Calculated properties

Al0.0625Ga0.9375As0.4375Sb0.5625/In0.0625Al0.9375As on InP(001)
functional: HSE06 + SOC
conduction band discontinuity ΔEc (positive if higher in the second layer): 0.0755 eV
valence band discontinuity ΔEv (positive if higher in the first layer): 0.807 eV
theoretical band gap Eg of the first layer: 0.777 eV
theoretical band gap Eg of the second layer: 1.66 eV

In0.5625Al0.4375As0.75Sb0.25/GaSb interface on a (001) InAs substrate
functional: HSE06 + SOC
conduction band discontinuity ΔEc (positive if higher in the second layer): 0.344 eV
valence band discontinuity ΔEv (positive if higher in the first layer): -0.587 eV
theoretical band gap Eg of the first layer: 0.853 eV
theoretical band gap Eg of the second layer: 0.610 eV

ZnTe0.0625Se0.9375/ZnTe0.375S0.625 interface on a (001) GaAs substrate
functional: HSE06 + SOC
conduction band discontinuity ΔEc (positive if higher in the second layer): 0.134 eV
valence band discontinuity ΔEv (positive if higher in the first layer): -0.284 eV
theoretical band gap Eg of the first layer: 2.180 eV
theoretical band gap Eg of the second layer: 2.030 eV

β-Al1.25In0.25Ga0.5O3/β-In0.25Al0.75GaO3 interface on a (001) β-Al1.25In0.25Ga0.5O3 substrate
functional: a dielectric-dependent hybrid + SOC
conduction band discontinuity ΔEc (positive if higher in the second layer): -0.224 eV
theoretical band gap Eg of the first layer: 5.997 eV
theoretical band gap Eg of the second layer: 5.581 eV

Ge0.71875Si0.28125/Sn0.03125Ge0.96875 interface on a (001) Ge substrate
functional: HSE06 + SOC
conduction band discontinuity ΔEc (positive if higher in the second layer): 0.0785 eV
valence band discontinuity ΔEv (positive if higher in the first layer): -0.239 eV
theoretical band gap Eg of the first layer: 0.774 eV
theoretical band gap Eg of the second layer: 0.614 eV

GaP/Al0.9375In0.0625P interface on a (001) GaP substrate
functional: HSE06 + SOC
conduction band discontinuity ΔEc (positive if higher in the second layer): -0.568 eV
valence band discontinuity ΔEv (positive if higher in the first layer): 0.500 eV
theoretical band gap Eg of the first layer: 2.218 eV
theoretical band gap Eg of the second layer: 2.150 eV

In0.9375Al0.0625As0.1875P0.8125/Ga0.5In0.5As interface on a (001) InP substrate
functional: HSE06 + SOC
conduction band discontinuity ΔEc (positive if higher in the second layer): -0.287 eV
valence band discontinuity ΔEv (positive if higher in the first layer): -0.368 eV
theoretical band gap Eg of the first layer: 1.306 eV
theoretical band gap Eg of the second layer: 0.652 eV

ZnO/Zn0.625Mg0.375O interface on a (0001) ZnO substrate
functional: HSE06 + SOC
conduction band discontinuity ΔEc (positive if higher in the second layer): 0.509 eV
theoretical band gap Eg of the first layer: 2.472 eV
theoretical band gap Eg of the second layer: 3.341 eV

Ge/Al0.6875Ga0.3125As0.6875P0.3125 interface on a (110) Ge substrate
functional: HSE06 + SOC
remark: this method failed a lab check: barrier for electrons
conduction band discontinuity ΔEc (positive if higher in the second layer): 0.088 eV

Ge0.1875Si0.8125/Ge0.3125Si0.6875 interface on a (110) Si substrate
functional: HSE06 + SOC
conduction band discontinuity ΔEc (positive if higher in the second layer): 0.0266 eV
valence band discontinuity ΔEv (positive if higher in the first layer): -0.134 eV
theoretical band gap Eg of the first layer: 0.955 eV
theoretical band gap Eg of the second layer: 0.848 eV

Al0.8125Ga0.1875As0.75Sb0.25/Al0.6875Ga0.3125As0.625Sb0.375 interface on a (001) InP substrate
functional: HSE06 + SOC
conduction band discontinuity ΔEc (positive if higher in the second layer): 0.169 eV
valence band discontinuity ΔEv (positive if higher in the first layer): -0.136 eV
theoretical band gap Eg of the first layer: 1.489 eV
theoretical band gap Eg of the second layer: 1.522 eV

Ge0.1875Si0.8125/Ge interface on a (001) Ge0.1875Si0.8125 substrate
functional: HSE06 + SOC
conduction band discontinuity ΔEc (positive if higher in the second layer): 0.365 eV
valence band discontinuity ΔEv (positive if higher in the first layer): -0.852 eV
theoretical band gap Eg of the first layer: 1.040 eV
theoretical band gap Eg of the second layer: 0.553 eV

AlP0.3125As0.6875/Ga0.9375In0.0625As interface on a (001) GaAs substrate
functional: HSE06 + SOC
conduction band discontinuity ΔEc (positive if higher in the second layer): -0.026 eV
valence band discontinuity ΔEv (positive if higher in the first layer): -0.712 eV
theoretical band gap Eg of the first layer: 1.930 eV
theoretical band gap Eg of the second layer: 1.191 eV

BaGe0.5Ti0.5O3/Ba0.5Pb0.5Zr0.5Ge0.5O3 interface on a (001) SrTiO3 substrate
functional: a dielectric-dependent hybrid + SOC
remark: this method failed a lab check: barrier for electrons
conduction band discontinuity ΔEc (positive if higher in the second layer): 0.354 eV

CdSe/Cd0.625Mg0.375Se0.875Te0.125 on InP(001)
functional: HSE06 + SOC
conduction band discontinuity ΔEc (positive if higher in the second layer): 0.479 eV
theoretical band gap Eg of the first layer: 1.30 eV
theoretical band gap Eg of the second layer: 1.67 eV

InP/In0.4375Ga0.5625As0.75P0.25 interface on a (110) InP substrate
functional: HSE06 + SOC
conduction band discontinuity ΔEc (positive if higher in the second layer): -0.238 eV
valence band discontinuity ΔEv (positive if higher in the first layer): -0.407 eV
theoretical band gap Eg of the first layer: 1.384 eV
theoretical band gap Eg of the second layer: 0.739 eV

Al0.125Ga0.875As/In0.0625Ga0.9375As on In0.375Al0.625P(001)
functional: HSE06 + SOC
conduction band discontinuity ΔEc (positive if higher in the second layer): -0.144 eV
valence band discontinuity ΔEv (positive if higher in the first layer): -0.106 eV
theoretical band gap Eg of the first layer: 1.47 eV
theoretical band gap Eg of the second layer: 1.22 eV

Si/Si0.84375Ge0.15625 on Si(001)
functional: HSE06 + SOC
conduction band discontinuity ΔEc (positive if higher in the second layer): 0.042 eV
valence band discontinuity ΔEv (positive if higher in the first layer): -0.164 eV
theoretical band gap Eg of the first layer: 1.123 eV
theoretical band gap Eg of the second layer: 1.001 eV

InAs/InP0.1875As0.8125 interface on a (110) GaSb substrate
functional: HSE06 + SOC
conduction band discontinuity ΔEc (positive if higher in the second layer): 0.056 eV
valence band discontinuity ΔEv (positive if higher in the first layer): 0.051 eV
theoretical band gap Eg of the first layer: 0.253 eV
theoretical band gap Eg of the second layer: 0.360 eV

ZnSe/ZnS0.125Se0.8125Te0.0625 interface on a (001) ZnSe substrate
functional: HSE06 + SOC
conduction band discontinuity ΔEc (positive if higher in the second layer): -0.001 eV
valence band discontinuity ΔEv (positive if higher in the first layer): -0.114 eV
theoretical band gap Eg of the first layer: 2.323 eV
theoretical band gap Eg of the second layer: 2.209 eV

GaSb0.4375As0.5625/GaSb0.625As0.375 interface on a (001) GaSb0.4375As0.5625 substrate
functional: HSE06 + SOC
conduction band discontinuity ΔEc (positive if higher in the second layer): 0.107 eV
valence band discontinuity ΔEv (positive if higher in the first layer): -0.199 eV
theoretical band gap Eg of the first layer: 0.758 eV
theoretical band gap Eg of the second layer: 0.666 eV

β-In0.25Al0.75GaO3/β-AlGaO3 interface on a (010) β-Ga2O3 substrate
functional: a dielectric-dependent hybrid + SOC
conduction band discontinuity ΔEc (positive if higher in the second layer): 0.549 eV
theoretical band gap Eg of the first layer: 5.541 eV
theoretical band gap Eg of the second layer: 6.116 eV

Zn0.625Cd0.375S0.3125Se0.6875/Zn0.8125Hg0.1875Se interface on a (001) GaAs substrate
functional: HSE06 + SOC
conduction band discontinuity ΔEc (positive if higher in the second layer): -0.107 eV
valence band discontinuity ΔEv (positive if higher in the first layer): -0.257 eV
theoretical band gap Eg of the first layer: 2.023 eV
theoretical band gap Eg of the second layer: 1.659 eV

InSb0.25As0.75/Ga0.4375Al0.5625Sb interface on a (001) GaSb substrate
functional: HSE06 + SOC
conduction band discontinuity ΔEc (positive if higher in the second layer): 1.265 eV
valence band discontinuity ΔEv (positive if higher in the first layer): -0.091 eV
theoretical band gap Eg of the first layer: 0.059 eV
theoretical band gap Eg of the second layer: 1.232 eV